{"formula": "Mg2Zr6N7H", "sg": "Fm-3m", "xc": "r2SCAN", "magnetic moment [μB per formula unit]": 0.00}
{"formula": "Cs2B4O7", "sg": "Fdd2", "xc": "r2SCAN+rVV10", "net moment per formula unit [μB]": 0.00}
{"formula": "La6AsS5", "sg": "C2/m", "xc": "PBEsol", "magnetic moment per formula unit [μB]": 0.00}
{"formula": "EuOBr", "sg": "P4/nmm", "xc": "MGGAC", "total magnetic moment [μB/formula unit]": 6.0}
{"formula": "Zr5Bi", "sg": "C2/m", "xc": "r2SCAN", "total spin moment per formula unit [μB]": 0.00}
{"formula": "PdPt2", "sg": "P63/mmc", "xc": "r2SCAN", "magnetic moment per formula unit [μB]": 0.00}
{"formula": "HfTa2VO8", "sg": "C222", "xc": "SCAN", "remark": "another spin order may be lower", "magnetic moment [μB per formula unit]": 2.76}
{"formula": "Sc3Si5", "sg": "P-62m", "xc": "PBEsol", "magnetic moment [μB/formula unit]": 0.00}